* Eu2SbI (space group R-3m): r²SCAN+rVV10 unit cell volume (hexagonal axes) 433.3 Å³, number of atoms in the cell 12
* Sn2Ge5Si5 (space group P3m1): PBE unit cell volume 291.4 Å³, number of atoms in the cell 12
* Zr6Sc3K2O6N6 (space group Cm): r2SCAN unit cell volume (Z = 2) 621.0 Å³
* SrGaTlS4 (strontium gallium thallium sulfide) (space group P4/nbm): PBEsol unit cell volume 335.4 Å³, number of atoms in the cell 14, volume per atom 23.96 Å³
* HfPd (space group P21/m): MACE-MPA-0 (machine-learned potential) unit cell volume 74.64 Å³, number of formula units Z 2
* RbRhS2 (rubidium rhodium sulfide) (space group R-3m): r2SCAN unit cell volume (hexagonal axes, Z = 3) 253.0 Å³
* Sb (space group Pm-3m): PET-MAD-S 1.6 (machine-learned potential) unit cell volume 29.29 Å³, number of atoms in the cell 1
* V6Zn2N (vanadium zinc nitride) (space group P4/mmm): SevenNet-0 (machine-learned potential) unit cell volume (Z = 1) 113.8 Å³
* Al2AgLi3Sr2Se8 (space group P2): SevenNet-0 (machine-learned potential) (remark: doubtful) unit cell volume 403.8 Å³, number of atoms in the cell 16
* Pb3MoS6Se2 (space group C2/m): PET-MAD-S 1.6 (machine-learned potential) unit cell volume (Z = 2) 645.7 Å³
* SnMg4GeO8 (space group F-43m): rigid-ion Morse (force field) unit cell volume 618.0 Å³, number of formula units Z 4
* C7H4Cl5FOTi (space group P2_1/c): r²SCAN+rVV10 unit cell volume (Z = 4) 1152 Å³